crystal & symmetry & method & result \\
\hline
AgGaCr4S8 & F-43m & r²SCAN + SOC & orbital moments (spins along a, Cr) -0.018 μB \\
Y2FeAu & P4/mmm & r²SCAN + SOC & orbital moments (spins along c, Fe) 0.033 μB; orbital moments (spins along a, Fe) 0.069 μB \\
double perovskite Ba2CoReO6 & - & r²SCAN + SOC & orbital moments (spins along [1 −1 1], Co) 0.118 μB; orbital moments (spins along [1 −1 1], Re) -0.089 μB; orbital moments (spins along [110], Co) 0.126 μB; orbital moments (spins along [110], Re) -0.104 μB \\
Zr3CoCu2 & Cmmm & r²SCAN + SOC & orbital moments (spins along b, Co) 0.055 μB; orbital moments (spins along b, Cu) 0.007 μB; orbital moments (spins along a, Co) 0.056 μB; orbital moments (spins along a, Cu) 0.007 μB \\
KTi2Cl6 & C2/m & r²SCAN + SOC & orbital moments (spins along b, Ti) -0.018 μB; orbital moments (spins along [1 0 −0.69], Ti) -0.022 μB \\
TiCrB4 & Immm & r²SCAN + SOC & orbital moments (spins along c, Ti) -0.006 μB \\
breathing pyrochlore LiInCr4S8 & - & r²SCAN + SOC & orbital moments (spins along a, Cr) -0.019 μB \\
VMnNi6 & P4/mmm & r²SCAN + SOC & orbital moments (spins along c, V) -0.003 μB; orbital moments (spins along a, V) -0.002 μB \\
V2Mn3CoGa2 & R3m & r²SCAN + SOC & orbital moments (spins along c, Co) 0.068 μB; orbital moments (spins along a, Co) 0.083 μB \\
TaNb2Fe & I4/mmm & r²SCAN + SOC & orbital moments (spins along c, Fe) 0.056 μB; orbital moments (spins along a, Fe) 0.056 μB \\
Rb2VI4Cl2 & C2/m & r²SCAN + SOC & orbital moments (spins along [0.02 1 0.14], V) -0.060 μB; orbital moments (spins along [0.02 1 0.14], I) 0.007 μB; orbital moments (spins along [0.01 −0.12 1], V) -0.062 μB; orbital moments (spins along [0.01 −0.12 1], I) 0.007 μB \\
SrWMnP2 & I-4m2 & r²SCAN + SOC & orbital moments (spins along c, Mn) 0.080 μB; orbital moments (spins along c, P) 0.006 μB \\
MnV2S4 & C2/m & r²SCAN + SOC & orbital moments (spins along b, V) -0.018 μB \\
Zr3MnAl3Ge2 & P-62m & r²SCAN + SOC & orbital moments (spins along [210], Zr) -0.002 μB \\
HfWCr & Imma & r²SCAN + SOC & orbital moments (spins along c, Cr) -0.045 μB; orbital moments (spins along a, Cr) -0.053 μB \\
V2Rh2Au & P4/mbm & r²SCAN + SOC & orbital moments (spins along c, Rh) 0.007 μB; orbital moments (spins along c, Au) 0.018 μB; orbital moments (spins along a, Rh) 0.004 μB; orbital moments (spins along a, Au) 0.004 μB \\
TiCoRhIr & Pmmm & r²SCAN + SOC & orbital moments (spins along a, Co) 0.061 μB; orbital moments (spins along b, Co) 0.056 μB \\
Y4CoGa3 & Pmm2 & r²SCAN + SOC & orbital moments (spins along c, Co) 0.090 μB; orbital moments (spins along a, Co) 0.074 μB \\
TiCoNiPt & Pmmm & r²SCAN + SOC & orbital moments (spins along b, Pt) 0.026 μB \\
Zr2CrPt & P4/mmm & r²SCAN + SOC & orbital moments (spins along c, Zr) -0.003 μB; orbital moments (spins along c, Cr) -0.014 μB; orbital moments (spins along c, Pt) -0.003 μB \\
TaCoRuGa & F-43m & r²SCAN + SOC & orbital moments (spins along c, Co) 0.061 μB; orbital moments (spins along c, Ru) 0.007 μB; orbital moments (spins along a, Co) 0.057 μB \\
TaNi14Ga & P4/mmm & r²SCAN + SOC & orbital moments (spins along c, Ta) -0.007 μB \\
KTlRhF6 & P312 & r²SCAN + SOC & orbital moments (spins along c, Rh) 0.051 μB; orbital moments (spins along c, F) 0.004 μB; orbital moments (spins along [1 −1 0], Rh) 0.051 μB; orbital moments (spins along [1 −1 0], F) 0.004 μB \\
Cu2MnInS4 & I-42m & r²SCAN + SOC & orbital moments (spins along c, Cu) 0.023 μB; orbital moments (spins along c, S) -0.002 μB; orbital moments (spins along a, Cu) 0.026 μB; orbital moments (spins along a, S) -0.002 μB \\